First-principles data

HSE06 gives Br<sub>6</sub>SrTlU [P-31c] a calculated band gap E<sub>g</sub> of 3.0 eV.
HSE06 gives Br<sub>5</sub>HK<sub>6</sub> [C2/m] a calculated band gap E<sub>g</sub> of 4.8 eV.
HSE06 gives SrCu6Sn2 [P4/mmm] a calculated band gap E<sub>g</sub> of 0.0 eV.
HSE06 gives CoRbRhSe<sub>3</sub> [P2<sub>1</sub>/m] a calculated band gap E<sub>g</sub> of 1.8 eV.